At the r²SCAN+rVV10 level, SnCsSe2S (space group No. 2) (temp. 300 K) shows a frequency ω at which the normalized cumulative κ_L reaches 50% of 24 cm-1 and a frequency ω at which the normalized cumulative κ_L reaches 90% of 98 cm-1. At the r²SCAN level, alpha-silver gallate (space group No. 166) (temp. 300 K) shows a frequency ω at which the normalized cumulative κ_L reaches 50% of 94 cm-1 and a frequency ω at which the normalized cumulative κ_L reaches 90% of 225 cm-1. At the r²SCAN+rVV10 level, Cs3As2Cl9 (space group No. 164) (temp. 300 K) shows a frequency ω at which the normalized cumulative κ_L reaches 50% of 29 cm-1 and a frequency ω at which the normalized cumulative κ_L reaches 90% of 173 cm-1. At the r²SCAN level, clinopyroxene magnesium metagermanate (space group No. 15) (temp. 600 K) shows a frequency ω at which the normalized cumulative κ_L reaches 50% of 82 cm-1 and a frequency ω at which the normalized cumulative κ_L reaches 90% of 238 cm-1. At the r²SCAN+rVV10 level, AlGaTe2 (space group No. 187) (temp. 300 K) shows a frequency ω at which the normalized cumulative κ_L reaches 50% of 50 cm-1 and a frequency ω at which the normalized cumulative κ_L reaches 90% of 83 cm-1. According to r²SCAN, AlBiAg2S4 (space group No. 31) (temp. 300 K) has a frequency ω at which the normalized cumulative κ_L reaches 50% of 23 cm-1 and a frequency ω at which the normalized cumulative κ_L reaches 90% of 166 cm-1. According to r²SCAN, Ag2CaP4O12 (space group No. 125) (temp. 300 K) has a frequency ω at which the normalized cumulative κ_L reaches 50% of 80 cm-1 and a frequency ω at which the normalized cumulative κ_L reaches 90% of 491 cm-1. According to r²SCAN+rVV10, MoW3Se8 (space group No. 187) (temp. 600 K) has a frequency ω at which the normalized cumulative κ_L reaches 50% of 69 cm-1 and a frequency ω at which the normalized cumulative κ_L reaches 90% of 113 cm-1. At the r²SCAN level, Ta2La2SrN6 (space group No. 139) (temp. 300 K) shows a frequency ω at which the normalized cumulative κ_L reaches 50% of 76 cm-1 and a frequency ω at which the normalized cumulative κ_L reaches 90% of 380 cm-1. According to r²SCAN, tetragonal Nb5Ge3 (temp. 600 K) has a frequency ω at which the normalized cumulative κ_L reaches 50% of 88 cm-1 and a frequency ω at which the normalized cumulative κ_L reaches 90% of 193 cm-1. At the r²SCAN level, BaZn2O3 (space group Immm) (at 300 K) shows a frequency ω at which the normalized cumulative κ_L reaches 50% of 60 cm-1 and a frequency ω at which the normalized cumulative κ_L reaches 90% of 270 cm-1. At the r²SCAN level, Cr3AlZn2S8 (space group No. 166) (temp. 300 K) shows a frequency ω at which the normalized cumulative κ_L reaches 50% of 57 cm-1 and a frequency ω at which the normalized cumulative κ_L reaches 90% of 152 cm-1.